Computed values

| Compound | Symmetry | Method | Remark | Result |
|---|---|---|---|---|
| Sn2C5Si | R3m | DFT (PBE) | - | volume of the conventional unit cell (hexagonal axes, 24 atoms) 302.4 Å³; volume per atom 12.60 Å³ |
| YbC6 | P6_3/mmc | r2SCAN meta-GGA | - | volume of the conventional unit cell (Z = 2) 142.7 Å³ |
| CuInP2O6 | C2 | PBE+D3 | - | volume of the conventional unit cell 240.9 Å³; number of atoms in the cell 20; volume per atom 12.04 Å³ |
| FeS | P4/nmm | rVV10 | - | volume of the conventional unit cell (Z = 2) 65.55 Å³; volume per atom 16.39 Å³ |
| Zn2HgSeTe2 | P2 | Stillinger-Weber (force field) | doubtful: it relaxed to a cell whose proportions differ from the given one's by over 8% | volume of the conventional unit cell (6 atoms) 158.3 Å³ |
| In5CuS8 | F-43m | r2SCAN meta-GGA | - | volume of the conventional unit cell 1235 Å³; number of atoms in the cell 56 |
| PbY4PTe2 | Imma | DFT-LDA | - | volume of the conventional unit cell (Z = 4) 841.1 Å³ |
| AlZn2AgSe4 | I-42m | r2SCAN+rVV10 | - | volume of the conventional unit cell (Z = 2) 373.8 Å³ |